Simulation summary

Q: What does r2SCAN meta-GGA give for V4Mo3Ir (space group P4/mmm)?
A: The states at the Fermi level per eV per atom of its element (V 3d) is 0.46, the states at the Fermi level per eV per atom of its element (Mo 4d) is 0.57 and the states at the Fermi level per eV per atom of its element (Ir 5d) is 0.32.

Q: What does r2SCAN meta-GGA give for CaIrPdSn2 (space group P4/nmm)?
A: The states at the Fermi level per eV per atom of its element (Ca 3d) is 0.42, the states at the Fermi level per eV per atom of its element (Ir 5d) is 0.52, the states at the Fermi level per eV per atom of its element (Pd 4d) is 0.25, the states at the Fermi level per eV per atom of its element (Sn 5s) is 0.058 and the states at the Fermi level per eV per atom of its element (Sn 5p) is 0.48.

Q: What does r2SCAN meta-GGA give for La8RhAl2 (space group Immm)?
A: The states at the Fermi level per eV per atom of its element (La 5d) is 0.99, the states at the Fermi level per eV per atom of its element (La 4f) is 0.13, the states at the Fermi level per eV per atom of its element (Rh 4d) is 0.35 and the states at the Fermi level per eV per atom of its element (Al 3p) is 0.21.

Task: estimate the r2SCAN meta-GGA result for LaGd2Mg3CdIn2 (space group Amm2).
Answer: states at the Fermi level per eV per atom of its element (In 5p) 0.47

Task: estimate the r2SCAN meta-GGA result for Tb2Co3Ge5 (space group Ibam).
Answer: states at the Fermi level per eV per atom of its element (Tb 5d) 0.48, states at the Fermi level per eV per atom of its element (Co 3d) 0.75, states at the Fermi level per eV per atom of its element (Ge 4s) 0.029 and states at the Fermi level per eV per atom of its element (Ge 4p) 0.23

Task: estimate the r2SCAN meta-GGA result for ordered LaGe0.5Si0.5 (space group Cmc21).
Answer: states at the Fermi level per eV per atom of its element (La 5d) 0.90, states at the Fermi level per eV per atom of its element (La 4f) 0.082, states at the Fermi level per eV per atom of its element (Ge 4s) 0.013, states at the Fermi level per eV per atom of its element (Ge 4p) 0.23 and states at the Fermi level per eV per atom of its element (Si 3p) 0.24

Task: estimate the r2SCAN meta-GGA result for Ti2NbCu2Zn2 (space group C2/m).
Answer: states at the Fermi level per eV per atom of its element (Ti 3d) 0.93, states at the Fermi level per eV per atom of its element (Nb 4d) 0.92, states at the Fermi level per eV per atom of its element (Cu 3d) 0.12 and states at the Fermi level per eV per atom of its element (Zn 3d) 0.016

Task: estimate the r2SCAN meta-GGA result for La2FeGa2Ge4 (space group I4/mmm).
Answer: states at the Fermi level per eV per atom of its element (Ge 4p) 0.26

Q: What does r2SCAN meta-GGA give for Ca2PdIn6 (space group P-3m1)?
A: The states at the Fermi level per eV per atom of its element (Ca 3d) is 0.41, the states at the Fermi level per eV per atom of its element (Pd 4d) is 0.24, the states at the Fermi level per eV per atom of its element (In 5s) is 0.082 and the states at the Fermi level per eV per atom of its element (In 5p) is 0.36.

Q: What does r2SCAN meta-GGA give for Y5Ir4Ge10 (space group P4/mbm)?
A: The states at the Fermi level per eV per atom of its element (Y 4d) is 0.41, the states at the Fermi level per eV per atom of its element (Ir 5d) is 0.37, the states at the Fermi level per eV per atom of its element (Ge 4s) is 0.027 and the states at the Fermi level per eV per atom of its element (Ge 4p) is 0.23.

Q: What does r2SCAN meta-GGA give for Sr2Ag3 (space group Cmcm)?
A: The states at the Fermi level per eV per atom of its element (Sr 4d) is 0.57 and the states at the Fermi level per eV per atom of its element (Ag 4d) is 0.027.

Q: What does r2SCAN meta-GGA give for MgPd2P (space group Pnma)?
A: The states at the Fermi level per eV per atom of its element (Pd 4d) is 0.21 and the states at the Fermi level per eV per atom of its element (P 3p) is 0.35.

Q: What does r2SCAN meta-GGA give for Co2GaGe (space group P4/mmm)?
A: The states at the Fermi level per eV per atom of its element (Co 3d) is 0.38, the states at the Fermi level per eV per atom of its element (Ga 4s) is 0.034, the states at the Fermi level per eV per atom of its element (Ga 4p) is 0.14, the states at the Fermi level per eV per atom of its element (Ge 4s) is 0.058 and the states at the Fermi level per eV per atom of its element (Ge 4p) is 0.13.

Q: What does r2SCAN meta-GGA give for Hf2FePdCu2Al2 (space group P-4m2)?
A: The states at the Fermi level per eV per atom of its element (Hf 5d) is 0.90, the states at the Fermi level per eV per atom of its element (Fe 3d) is 0.59, the states at the Fermi level per eV per atom of its element (Pd 4d) is 0.18, the states at the Fermi level per eV per atom of its element (Cu 3d) is 0.19 and the states at the Fermi level per eV per atom of its element (Al 3p) is 0.31.

Task: estimate the r2SCAN meta-GGA result for FeCoSn4 (space group I422).
Answer: states at the Fermi level per eV per atom of its element (Fe 3d) 0.50, states at the Fermi level per eV per atom of its element (Co 3d) 0.94, states at the Fermi level per eV per atom of its element (Sn 5s) 0.061 and states at the Fermi level per eV per atom of its element (Sn 5p) 0.19

Task: estimate the r2SCAN meta-GGA result for Hf5Zn (space group P4/mmm).
Answer: states at the Fermi level per eV per atom of its element (Hf 5d) 1.10 and states at the Fermi level per eV per atom of its element (Zn 3d) 0.016